DFT (r2SCAN) run on Ti2Ta5 (space group I4/mmm, no. 139) finished: volume of the unit cell = 249.3 Å³, number of formula units Z = 2
DFT (r2SCAN) run on SrInGa (space group Pnma, no. 62) finished: unit cell volume = 319.9 Å³, number of formula units Z = 4, volume per atom = 26.66 Å³
DFT-PBE run on CSn2N4 (space group Pm, no. 6) finished: conventional cell volume (Z = 2) = 183.8 Å³, volume per atom = 13.13 Å³
DFT (r2SCAN) run on L21 Ni2CuSn finished: cell volume V (Z = 4) = 207.0 Å³